Simulation summary

ordered Sr$_{0.875}$Ca$_{0.125}$ [Fm$\bar{3}$m, no. 225] by DFT (r2SCAN) -> magnetization 0.042 T, Fermi-level spin polarization -3 %
ordered Ta$_{0.5}$Nb$_{0.5}$S$_{2}$ [P$\bar{6}$m2, no. 187] by r²SCAN+rVV10 -> magnetization 0.15 T, Fermi-level spin polarization -52 %
Co$_{2}$Pt$_{2}$GeSi [P4mm, no. 99] by DFT (r2SCAN) -> magnetization 0.26 T, Fermi-level spin polarization -72 %
K$_{2}$NiSnO$_{4}$ [C2, no. 5] by r²SCAN+U -> magnetization 0.18 T
ZrMn4Ni15 [P4/mmm] by DFT (r2SCAN) -> magnetization 1.12 T, Fermi-level spin polarization -38 %
UGeCl$_{6}$ [R$\bar{3}$, no. 148] by r²SCAN+U -> magnetization 0.10 T
Fe$_{4}$Ni$_{5}$Rh$_{2}$ [P$\bar{1}$, no. 2] by DFT (r2SCAN) -> magnetization 1.53 T, Fermi-level spin polarization -57 %
Na3VBr6 [C2] by r²SCAN+U+rVV10 -> magnetization 0.084 T
FePt$_{2}$ [P$\bar{6}$2m, no. 189] by DFT (r2SCAN) -> magnetization 1.08 T, Fermi-level spin polarization -54 %
Rb6Mn3Br14 [P3] by r²SCAN+U+rVV10 -> magnetization 0.18 T, Fermi-level spin polarization 100 %
Li$_{2}$RuO$_{4}$ [P4$_{1}$22, no. 91] by DFT (r2SCAN) -> magnetization 0.32 T, Fermi-level spin polarization 100 %
NbFe$_{3}$B$_{2}$ [Cmmm, no. 65] by DFT (r2SCAN) -> magnetization 0.40 T, Fermi-level spin polarization -33 %
Y$_{5}$Si$_{2}$Bi [I4/mcm, no. 140] by DFT (r2SCAN) -> magnetization 0.10 T, Fermi-level spin polarization 59 %
CoIr$_{5}$Ga$_{6}$ [Cmmm, no. 65] by DFT (r2SCAN) -> magnetization 0.067 T, Fermi-level spin polarization 29 %